Pd2 Ta1 (space group Immm); HSE06; unit cell volume: 93.08 Å³; number of formula units Z: 2